First-principles data

Within r²SCAN, rhombohedral cobalt nickel germanide CoNiGe4 in No. 166 (remark: metallic, and in good metals electrons carry most of the heat) is found to have a Pugh ratio (K/G) of 2.81, a longitudinal sound velocity of 5.03 km s⁻¹, a S-wave velocity VS of 2.47 km s⁻¹, a Debye-averaged speed of sound of 2.77 km s⁻¹, a ΘD of 336 K and a glass limit of κ_lat of 0.92 W/mK.

Within r²SCAN, triclinic zinc tin fluoride ZnSnF4 in No. 2 is found to have a mean atomic volume of 13.6 Å³ per atom.

YNiRuGa2 in I-4m2 was studied in r²SCAN, where its reflectivity for light of wavelength 450 nm equals 43 %, its reflectivity for light of wavelength 550 nm equals 54 %, its reflectivity for light of wavelength 633 nm equals 58 % and its reflectivity for light of wavelength 650 nm equals 58 %.

Within r²SCAN, CoNiB in P4/mbm is found to have a largest atom-resolved magnetic moment of 1.41 μB, a μ0M of 0.00 T, an abs(P(EF)) of 0.00 % and a min(E_non-FM) − EFM of -12 meV per magnetic atom.

Within r²SCAN, the (101) surface of Al17O21N3 in P1 is found to have a γ_surf of 2.06 J m-2.

hexagonal intermetallic ScGa2 in No. 191 was studied in r²SCAN, where its bulk resistivity times mean free path along the axis where the product is largest equals 16.3 ×10⁻¹⁶ Ω m².

Within r²SCAN, cubic Hf12Zn12SiN4 in No. 216 (spin polarization neglected) is found to have a mean atomic volume of 15.2 Å³ per atom.

monoclinic intermetallic La3Pd7Ga4 in No. 12 was studied in r²SCAN, where its 5d-projected local density of states at the Fermi level per eV per lanthanum atom equals 0.60, its 4f-projected local density of states at the Fermi level per eV per lanthanum atom equals 0.085, its 4d-projected local density of states at the Fermi level per eV per palladium atom equals 0.20, its 4s-projected local density of states at the Fermi level per eV per gallium atom equals 0.045 and its 4p-projected local density of states at the Fermi level per eV per gallium atom equals 0.57.

cubic calcium yttrium sulfide CaY6S8 in No. 225 was studied in r²SCAN, where its formation energy equals -2.36 eV atom⁻¹.

Within r2SCANh, orthorhombic ordered CuIn0.5Al0.5Se2 in No. 39 is found to have a calculated energy band gap of 0.60 eV.

Holes in orthorhombic lanthanum platinum oxide La2PtO4 in No. 64 was studied in r2SCAN + spin-orbit coupling (remark: The undoped crystal's own electrons and holes change the coefficient by 10 μV/K or more up to 10¹⁸ per cm³ at 600 K and up to 10²⁰ at 900 K, and the second set's often at heavier doping and lower temperature too. Those values, of which some even have their sign reversed, hang on the gap, and on giving electrons and holes the same relaxation time. r2SCAN usually makes a gap too narrow. HSE06 gives these bands a gap of 1.76 eV), where its peak thermoelectric power factor per relaxation time at 300 K equals 33 ×10¹⁰ W/(m K² s), its peak thermoelectric power factor per relaxation time at 600 K equals 52 ×10¹⁰ W/(m K² s) and its peak thermoelectric power factor per relaxation time at 900 K equals 59 ×10¹⁰ W/(m K² s).

tetragonal intermetallic Mn2Fe in No. 139 was studied in r²SCAN, where its largest atom-resolved magnetic moment equals 3.31 μB, its μ0M equals 0.00 T and its abs(P(EF)) equals 0.00 %.

triclinic HoPSe4 in No. 2 was studied in r2SCAN+rVV10, where its effective mass of electrons equals 0.74 m0.

Interstitial W in Si2(CN2)N2 in Aea2 was studied in DD-RSH-CAM, where its emission FWHM at 300 K for electron capture in charge state +1 equals 0.74 eV.

orthorhombic intermetallic NbNiRuIr in No. 47 was studied in r²SCAN, where its Nb–Ru nearest-neighbor distance equals 2.66 Å and its Ni–Ir nearest-neighbor distance equals 2.66 Å.

Within r²SCAN, tetragonal intermetallic Nb2Ni2Ru in No. 127 is found to have a L* value of 81, an a* of -1, a CIE b* of -3 and a C* of 3.

rhombohedral Sr2La2CoW2O12 in No. 166 was studied in r2SCAN+U, where its mean atomic volume equals 12.7 Å³ per atom.

Within r²SCAN, orthorhombic iridium copper boride Ir4Cu2B3 in No. 38 is found to have a reflectivity for light of wavelength 450 nm of 49 %, a reflectivity for light of wavelength 550 nm of 48 %, a reflectivity for light of wavelength 633 nm of 46 % and a reflectivity for light of wavelength 650 nm of 46 %.

MgAu4Zn2In in R-3m was studied in r²SCAN, where its bulk resistivity times mean free path along the axis where the product is largest equals 10.7 ×10⁻¹⁶ Ω m².

Within HSE06, orthorhombic potassium strontium uranium selenide KSr2USe5 in No. 71 is found to have a calculated smallest valence-to-conduction band separation at the same k-point of 1.46 eV.

orthorhombic CaPd2AsP3 in No. 44 was studied in PBEsol (remark: doubtful: the cell and its end members may not have kept one structure), where its mixing enthalpy with respect to I4/mmm CaPd2P4 and I4/mmm CaPd2As4 equals 16.44 meV/atom.

Within HSE06 + spin-orbit coupling, holes in orthorhombic MgAlON in No. 29 is found to have a thermoelectric power at 600 K and a carrier density of 1e+18 cm⁻³ of 691 uV/K, a thermoelectric power at 600 K and a carrier density of 1e+19 cm⁻³ of 492 uV/K, a thermoelectric power at 600 K and a carrier density of 1e+20 cm⁻³ of 294 uV/K and a thermoelectric power at 600 K and a carrier density of 1e+21 cm⁻³ of 105 uV/K.

TaVO5 in Pnma was studied in r²SCAN, where its ν of the strongest IR band equals 727 cm^-1, its intensity of the strongest IR band equals 2512 km/mol, its total integrated IR intensity equals 16902 km/mol and its maximum polar-mode LO frequency ωLO equals 1073 cm^-1.

trigonal rhodium platinum antimonide RhPtSb2 in No. 164 was studied in r²SCAN, where its dimensionless electron–phonon coupling (EPC) strength λ equals 0.70, its share of the total EPC constant due to the three lowest-frequency phonon branches equals 57 %, its superconducting transition temperature equals 2.7 K, its anisotropic superconducting transition temperature equals 2.9 K, its critical temperature Tc estimated with McMillan's equation equals 2.9 K and its Tc^AD equals 3.0 K.

Within rev-vdW-DF2, trigonal NbMo3Se7Te in No. 156 ((0001) biaxial strain, ε∥ = +2%, ε⊥ = 0) (remark: doubtful: the average over energy may be far from the value at the Fermi level itself, and can even change the other way) is found to have an electronic density of states near the Fermi level (within about 0.4 eV) of 0.268 states/eV per atom.

Within r²SCAN, orthorhombic intermetallic PuPtHg in No. 63 is found to have a bulk resistivity times mean free path along the axis where the product is largest of 24.5 ×10⁻¹⁶ Ω m².

Within PET-MAD-S 1.6 (machine-learned potential), rhombohedral intermetallic ZnSn2Bi in No. 160 is found to have a formation energy of 0.16 eV atom⁻¹.

Within r2SCAN+rVV10, monoclinic barium palladium antimonide Ba2PdSb2 in No. 12 is found to have a bulk modulus of 44 GPa.

Nickel on the lithium site in tetragonal LiAg2PS4 in No. 121 was studied in r2SCAN with HSE06 band edges (remark: further charges may be stable), where its no. of unpaired electrons for defect charge +1 equals 2, its no. of unpaired electrons for defect charge 0 equals 1, its no. of unpaired electrons for defect charge -2 equals 1 and its no. of unpaired electrons for defect charge -3 equals 0.00.

In the lab, GaN (P63mc) shows a thermal conductivity of 200 W/(m K) (single crystal, 1e+18 carriers per cm³, in the basal plane, 298 K, n-type, laser flash) and a thermal conductivity of 2 W/(cm K), or 200 W/(m K) (single crystal, 1e+18 carriers per cm³, along c, 298 K, n-type, laser flash). In the lab, GaN (hexagonal, P63mc) at ambient pressure shows a thermal conductivity of 210 W/(m K). Within PET-MAD-S 1.6 (machine-learned potential), tetragonal gallium nitride GaN in No. 136 (under 8 GPa) is found to have an isotropic average of the lattice thermal conductivity tensor at 300 K of 135.3 W/mK, a lattice thermal conductivity perpendicular to the c axis at 300 K of 120.7 W/mK, a lattice thermal conductivity in the c direction at 300 K of 164.6 W/mK and a directionally averaged lattice thermal conductivity at 300 K without isotope scattering of 148.2 W/mK.

Within r²SCAN, monoclinic ordered CuAlTe0.5Se1.5 in No. 5 is found to have a bulk modulus of 67 GPa.

Within PBE0, cubic iron silicide Fe3Si in No. 225 is found to have a bulk modulus of 123 GPa.